Simulation summary

Q: What does r²SCAN give for tetragonal BYF (No. 121)?
A: The average Bader charge of Ba is 1.75 e, the average Bader charge of Y is 2.40 e and the average Bader charge of F is -0.82 e.

Task: estimate the r²SCAN result for monoclinic Nb$_{2}$Se$_{4}$V (No. 12).
Answer: largest magnetic moment from the spin density integrated over an atomic sphere 2.12 Bohr magnetons

Q: What does MACE-MPA-0 (machine-learned potential) give for VFe4AlSi2 (R3m) (R3m order with 25% unlike pairs)?
A: The incompressibility is 234 GPa.

Q: What does r²SCAN+U give for CsFe(SeO4)2 (P-3m1)?
A: The Θ$_{CW}$ is -51 K.

Q: What does r²SCAN give for SrRhRuO6 (P312)?
A: The elastic constant C$_{11}$ is 222 GPa, the elastic constant C$_{12}$ is 130 GPa, the elastic constant C$_{13}$ is 58.9 GPa, the elastic constant C$_{33}$ is 96.6 GPa, the elastic constant C$_{44}$ is 37.0 GPa and the elastic constant C$_{15}$ is 14.2 GPa.

Task: estimate the r²SCAN+rVV10 with HSE06 band edges result for the point defect Mg$_{\mathrm{Cu}}$ in emplectite BiCuS$_{2}$ (in the growth that favours it most) (remark: further charges may be stable).
Answer: ΔE$_{f}$(q = +1) with the Fermi energy at the VBM -0.02 eV and ΔE$_{f}$(q = 0) with the Fermi energy at the VBM 1.09 eV

Task: estimate the r²SCAN result for the (0 1 0) surface of triclinic B$_{6}$Ba$_{3}$Ge$_{2}$O$_{16}$ (No. 2) (outermost layer Ba, subsurface O, from the bulk band edges).
Answer: surface ionization potential (IP) 5.2 eV

Task: estimate the r²SCAN result for CaCo6Ge6 (Immm).
Answer: minimum cobalt–germanium bond distance d$_{min}$ 2.41 Å, smallest germanium–germanium separation d$_{min}$ 2.44 Å and minimum calcium–germanium bond distance d$_{min}$ 2.71 Å

Task: estimate the r²SCAN result for tetragonal Ir$_{4}$La$_{2}$MgSi$_{3}$ (No. 115).
Answer: Si 3p electron count per atom (filled states) 2.9 and DOS-weighted average of E − E$_{F}$ over occupied Si 3p states -4.06 eV

Task: estimate the r²SCAN+rVV10 result for orthorhombic BaCuSe$_{3}$Y (No. 63) (at 600 K).
Answer: cubic anharmonic force as a percentage of the harmonic force at classical thermal displacements 28, percentage of the inverse lifetime of heat-carrying phonons due to four-phonon collisions 17 and percentage of κ$_{lat}$ carried by phonon coherences 17

Task: estimate the HSE06 with spin–orbit coupling result for n-type carriers in tetragonal silicon disulfide.
Answer: maximum power factor divided by relaxation time at room temperature 11 ×10¹⁰ W/(m K² s), maximum power factor divided by relaxation time at 600 K 34 ×10¹⁰ W/(m K² s) and maximum power factor divided by relaxation time at 900 K 62 ×10¹⁰ W/(m K² s)

Q: What does r²SCAN+rVV10 give for orthorhombic I$_{3}$RbZn (No. 36)?
A: The avg. Bader vol. (Rb) is 32.9 Å^3, the avg. Bader vol. (Zn) is 15.1 Å^3 and the avg. Bader vol. (I) is 51.2 Å^3.

Task: estimate the r²SCAN result for rhombohedral GeP$_{3}$Se$_{4}$Y$_{8}$ (No. 166).
Answer: volume-specific absorption cross-section σ$_{abs}$/V of a small sphere in H₂O (400–700 nm) 12 μm²/μm³ and volume-specific absorption cross-section σ$_{abs}$/V of a small sphere in H₂O (700–1350 nm) 18 μm²/μm³

Q: What does SOGGA give for tetragonal CdPb$_{5}$S$_{3}$Se$_{3}$ (No. 123) (remark: without LO-TO splitting)?
A: The highest-frequency Γ mode without LO–TO splitting is 196 cm⁻¹.

Task: estimate the r²SCAN, against HSE06's band edges result for the point defect H$_{\mathrm{i}}$ in tetragonal Be$_{2}$CuInTe$_{4}$ (No. 121).
Answer: donor ionization energy ΔE$_{D}$ from the conduction band edge 1.02 eV, acceptor CTL w.r.t. VBM 0.54 eV, energy separation between the deepest defect level and the nearest band edge 0.54 eV and E$_{f}$(H_i⁺, E$_{F}$ = E$_{VBM}$) 1.49 eV

Q: What does r²SCAN give for Fe5Ni3 (Cmmm)?
A: The incompressibility is 180 GPa.